{"formula": "MgRu2Sn2", "sg": "P4/mbm", "xc": "r2SCAN", "width of the energy range where the principal components of Re ε differ in sign [eV]": 0.00, "mean imaginary dielectric constant ε₂ due to interband transitions at wavelengths of 800 to 2500 nm": 23}
{"formula": "α-cristobalite germanium(IV) oxide", "xc": "r2SCAN", "phonon free energy Fph(50 K) [meV per atom]": 79, "phonon free energy Fph(100 K) [meV per atom]": 77, "phonon free energy Fph(200 K) [meV per atom]": 68, "phonon free energy Fph(298 K) [meV per atom]": 51, "phonon free energy Fph(600 K) [meV per atom]": -33, "phonon free energy Fph(1000 K) [meV per atom]": -197}
{"formula": "Mo₃B (molybdenum boride)", "sg": "Cmcm", "xc": "r2SCAN", "elastic constant C44 [GPa]": 100, "elastic constant C55 [GPa]": 174, "elastic constant C66 [GPa]": 119}
{"formula": "WGe₂ (tungsten digermanide)", "sg": "I4/mmm", "xc": "r2SCAN", "width of the energy range where the principal components of Re ε differ in sign [eV]": 0.00, "mean imaginary dielectric constant ε₂ due to interband transitions at wavelengths of 800 to 2500 nm": 4.2}
{"formula": "amorphous silicon aluminum calcium oxide (Si₀.₆₂Al₀.₂₂Ca₀.₁₆O₁.₇₃)", "xc": "r²SCAN+rVV10", "remark": "a learned potential made the glass", "vibrational specific heat (harmonic, T = 100 K) [J g⁻¹ K⁻¹]": 0.269, "vibrational specific heat (harmonic, T = 150 K) [J g⁻¹ K⁻¹]": 0.423, "vibrational specific heat (harmonic, T = 200 K) [J g⁻¹ K⁻¹]": 0.551, "vibrational specific heat (harmonic, T = 250 K) [J g⁻¹ K⁻¹]": 0.655, "vibrational specific heat (harmonic, T = 300 K) [J g⁻¹ K⁻¹]": 0.742, "vibrational specific heat (harmonic, T = 400 K) [J g⁻¹ K⁻¹]": 0.870}
{"formula": "Hf₄AlGe₇ (hafnium aluminum germanide)", "sg": "C2", "xc": "HSE06", "N(E) within ~0.4 eV of EF [states/eV per atom]": 0.179}
{"formula": "intermetallic LaZnAl₃", "sg": "I4̄m2", "xc": "r2SCAN", "wavelength of the dip in reflectivity [nm]": 720, "reflectance at the dip [%]": 58}
{"formula": "MgInAlO₄ (magnesium indium aluminum oxide)", "sg": "P2/m", "xc": "r2SCAN", "volume per atom [Å3/atom]": 11.1}
{"formula": "Sc₃TiO₆ (scandium titanium oxide)", "sg": "P1̄", "xc": "r²SCAN+U shifted to the HSE06 gap", "computed blueshift of the absorption onset from the bandgap [eV]": 0.17, "absorption threshold for vertical transitions at α = 10 μm⁻¹ [eV]": 5.94, "optical absorption coefficient for vertical transitions at a wavelength of 589 nm [per μm]": 0.00, "ideal solar conversion efficiency of a 0.5 micron thick PV cell without phonon-assisted absorption [%]": 11.4}
{"formula": "intermetallic Mg₉InGa₂", "sg": "P4/mmm", "xc": "r2SCAN", "elastic constant C11 [GPa]": 74.8, "elastic constant C12 [GPa]": 33.9, "elastic constant C13 [GPa]": 31.3, "elastic constant C33 [GPa]": 76.7, "elastic constant C44 [GPa]": 27.5, "elastic constant C66 [GPa]": 27.7}
{"formula": "m-hafnium(IV) oxide", "case": "Nᵢ center", "xc": "r2SCAN", "remark": "N_i(-3) can rearrange into a lower defect; the host may rearrange around N_i(-3); N_i can rearrange into a lower defect", "E(-/3-) - E_VBM [eV]": 2.92}
{"formula": "Cu2MgSiSe3S", "sg": "Cm", "case": "S vacancy, in the growth that favours it most", "xc": "r²SCAN with HSE06 band edges", "ΔHf (EF = E_VBM + Eg/2) [eV]": 2.34}
{"formula": "Cu1 Ge1 N1 O1", "sg": "Pmc2₁", "case": "(110) slab, film thickness 8.4 Å", "xc": "PBEsol", "workfunction [eV]": 5.40}
{"formula": "Sr2Mn2O5", "sg": "Pbam", "xc": "r²SCAN+U", "constant-volume specific heat capacity at 298 K [J g⁻¹ K⁻¹]": 0.499}
{"formula": "SrB3O4(OH)3", "sg": "P21/c", "xc": "r2SCAN", "computed Eg [eV]": 6.28}
{"formula": "cubic CaS(100)/cubic BaO(100) heterojunction, lattice match 2", "xc": "r²SCAN+rVV10 with HSE06 band edges", "VBO (CaS relative to BaO) [eV]": -0.0648, "CBO (CaS relative to BaO) [eV]": 0.104}